HgLi2Se4Si in I-4, tetragonal was studied in PET-MAD-S 1.6 (machine-learned potential), where its volume of the conventional unit cell equals 391.3 Å³ and its number of atoms in the cell equals 16.
Within DFT (r2SCAN), CaGaSiH in P4/nmm is found to have a volume of the unit cell (Z = 2) of 135.1 Å³ and a volume per atom of 16.89 Å³.
Within PBE+U, SrFe2Ge2O8 in P-3 is found to have a cell volume V (Z = 1) of 209.8 Å³.
Within DFT (r2SCAN), fluorite americium(IV) oxide is found to have a unit cell volume of 155.1 Å³ and a number of atoms in the cell of 12.
Within DFT (r2SCAN), TiCoSi in P-62m is found to have a cell volume of 115.6 Å³ and a number of formula units Z of 3.
GePtZr in P-6m2, hexagonal was studied in DFT (r2SCAN), where its unit cell volume (Z = 1) equals 51.75 Å³.
Within SCAN, antifluorite dilithium selenide is found to have a volume of the conventional unit cell of 212.2 Å³ and a number of formula units Z of 4.
Within DFT (PBE), UMoB4 in Cmmm is found to have a unit-cell volume (Z = 4) of 250.6 Å³.
Within hybrid DFT (HSE06), In3Al2As5 in R3m is found to have a cell volume (hexagonal axes) of 785.7 Å³ and a number of formula units Z of 3.
Within MACE-MPA-0 (machine-learned potential), AlBGa2N4 in Cm, monoclinic is found to have a cell volume (16 atoms) of 158.1 Å³.
Within DFT (r2SCAN), FePt in Amm2 is found to have a unit cell volume of 168.2 Å³ and a number of formula units Z of 6.
Within CHGNet 0.3.0 (machine-learned potential), MnO6SnSr2 in P4/mmm, tetragonal (remark: not the ground state) is found to have a conventional cell volume of 129.0 Å³ and a number of formula units Z of 1.